Simulation summary

DFT-r2SCAN run on SrPtZnGe2 (I-4m2) finished: density = 8.31 g/cc